Simulation summary

At the DFT-r2SCAN level, Ag1 Cu3 Hf1 In4 Mg4 Zr3 (space group R3m, #160) shows a unit cell volume (hexagonal axes) of 925.2 Å³, a number of atoms in the cell of 48 and a volume per atom of 19.28 Å³.